First-principles data

r²SCAN run on Sc5ZrAg4 in P4/mmm finished: R at λ = 450 nm = 42 %, R at λ = 550 nm = 44 %, R at λ = 633 nm = 49 %, R at λ = 650 nm = 51 %
r²SCAN run on Mg2Ir5GaB2 in P4/mbm finished: R at λ = 450 nm = 46 %, R at λ = 550 nm = 43 %, R at λ = 633 nm = 45 %, R at λ = 650 nm = 45 %
r²SCAN run on hexagonal MnAl2Si in P63/mmc finished: R at λ = 450 nm = 41 %, R at λ = 550 nm = 37 %, R at λ = 633 nm = 37 %, R at λ = 650 nm = 37 %
r²SCAN run on tetragonal CaPd2P2 in I4/mmm finished: R at λ = 450 nm = 39 %, R at λ = 550 nm = 43 %, R at λ = 633 nm = 41 %, R at λ = 650 nm = 40 %
r²SCAN run on Zn13In in Fm-3c finished: R at λ = 450 nm = 79 %, R at λ = 550 nm = 78 %, R at λ = 633 nm = 78 %, R at λ = 650 nm = 79 %
r²SCAN run on tetragonal IrPtZn2 in P4/mmm finished: R at λ = 450 nm = 53 %, R at λ = 550 nm = 56 %, R at λ = 633 nm = 59 %, R at λ = 650 nm = 59 %
r²SCAN run on orthorhombic ScPt2Al in Pmmm finished: R at λ = 450 nm = 39 %, R at λ = 550 nm = 55 %, R at λ = 633 nm = 60 %, R at λ = 650 nm = 61 %
r²SCAN run on hexagonal Ti4InC3 in P63/mmc finished: R at λ = 450 nm = 45 %, R at λ = 550 nm = 51 %, R at λ = 633 nm = 53 %, R at λ = 650 nm = 54 %
r²SCAN run on tetragonal IrPdPt2 in P4/mmm finished: R at λ = 450 nm = 73 %, R at λ = 550 nm = 77 %, R at λ = 633 nm = 78 %, R at λ = 650 nm = 78 %
r²SCAN run on Y4Pd6Pt7 in Im-3m finished: R at λ = 450 nm = 55 %, R at λ = 550 nm = 54 %, R at λ = 633 nm = 59 %, R at λ = 650 nm = 60 %
r²SCAN run on La2Ni3PdSn4 in P-4m2 finished: R at λ = 450 nm = 40 %, R at λ = 550 nm = 45 %, R at λ = 633 nm = 50 %, R at λ = 650 nm = 49 %
r²SCAN run on tetragonal YbAuGaAl2 in I4mm finished: R at λ = 450 nm = 58 %, R at λ = 550 nm = 54 %, R at λ = 633 nm = 51 %, R at λ = 650 nm = 53 %
r²SCAN run on cubic TaNi4Pt in F-43m finished: R at λ = 450 nm = 56 %, R at λ = 550 nm = 57 %, R at λ = 633 nm = 61 %, R at λ = 650 nm = 62 %
r²SCAN run on monoclinic Y3Ag4Zn2 in C2/m finished: R at λ = 450 nm = 46 %, R at λ = 550 nm = 68 %, R at λ = 633 nm = 72 %, R at λ = 650 nm = 72 %
r²SCAN run on BaMg2CoGa in P4/mmm finished: R at λ = 450 nm = 50 %, R at λ = 550 nm = 45 %, R at λ = 633 nm = 47 %, R at λ = 650 nm = 47 %
r²SCAN run on trigonal Gd2HfN3 in P-3m1 finished: R at λ = 450 nm = 21 %, R at λ = 550 nm = 10 %, R at λ = 633 nm = 9 %, R at λ = 650 nm = 15 %
r²SCAN run on tetragonal Sr2Cu3Ga5 in P-4m2 finished: R at λ = 450 nm = 58 %, R at λ = 550 nm = 62 %, R at λ = 633 nm = 65 %, R at λ = 650 nm = 66 %
r²SCAN run on orthorhombic CeIn2 in Imma finished: R at λ = 450 nm = 52 %, R at λ = 550 nm = 53 %, R at λ = 633 nm = 53 %, R at λ = 650 nm = 53 %
r²SCAN run on La2RhZnIn in P21/m finished: R at λ = 450 nm = 51 %, R at λ = 550 nm = 53 %, R at λ = 633 nm = 53 %, R at λ = 650 nm = 53 %
r2SCAN+rVV10 run on tetragonal BaCdSb2 in I4/mmm finished: R at λ = 450 nm = 43 %, R at λ = 550 nm = 33 %, R at λ = 633 nm = 28 %, R at λ = 650 nm = 27 %
r2SCAN+rVV10 run on monoclinic BaRhSb in P21/c finished: R at λ = 450 nm = 39 %, R at λ = 550 nm = 44 %, R at λ = 633 nm = 45 %, R at λ = 650 nm = 45 %
r²SCAN run on orthorhombic MgAg6Al5 in Cmmm finished: R at λ = 450 nm = 69 %, R at λ = 550 nm = 69 %, R at λ = 633 nm = 76 %, R at λ = 650 nm = 76 %
r²SCAN run on orthorhombic HfPd2 in Cmcm finished: R at λ = 450 nm = 43 %, R at λ = 550 nm = 47 %, R at λ = 633 nm = 47 %, R at λ = 650 nm = 48 %
r2SCAN+rVV10 run on Rb2Zn5Sb4 in Cmcm finished: R at λ = 450 nm = 50 %, R at λ = 550 nm = 43 %, R at λ = 633 nm = 44 %, R at λ = 650 nm = 44 %
r²SCAN run on tetragonal ScRuZn2 in I4/mmm finished: R at λ = 450 nm = 57 %, R at λ = 550 nm = 51 %, R at λ = 633 nm = 45 %, R at λ = 650 nm = 45 %
r²SCAN run on monoclinic CuSc5S4 in C2/m finished: R at λ = 450 nm = 29 %, R at λ = 550 nm = 51 %, R at λ = 633 nm = 59 %, R at λ = 650 nm = 60 %
r²SCAN run on tetragonal TaCu2Zn in P4mm finished: R at λ = 450 nm = 41 %, R at λ = 550 nm = 42 %, R at λ = 633 nm = 58 %, R at λ = 650 nm = 61 %
r²SCAN run on trigonal YMgAlGe2 in P3m1 finished: R at λ = 450 nm = 51 %, R at λ = 550 nm = 44 %, R at λ = 633 nm = 46 %, R at λ = 650 nm = 46 %
r²SCAN run on rhombohedral LaPt4Ga2Al in R-3m finished: R at λ = 450 nm = 48 %, R at λ = 550 nm = 62 %, R at λ = 633 nm = 66 %, R at λ = 650 nm = 66 %
r²SCAN run on monoclinic La4Ga2Si5 in P2/m finished: R at λ = 450 nm = 48 %, R at λ = 550 nm = 49 %, R at λ = 633 nm = 53 %, R at λ = 650 nm = 54 %
r²SCAN run on hexagonal AgS in P63/mmc finished: R at λ = 450 nm = 17 %, R at λ = 550 nm = 10 %, R at λ = 633 nm = 17 %, R at λ = 650 nm = 17 %
r²SCAN run on tetragonal Sr4PtAg in P4/mmm finished: R at λ = 450 nm = 63 %, R at λ = 550 nm = 80 %, R at λ = 633 nm = 73 %, R at λ = 650 nm = 71 %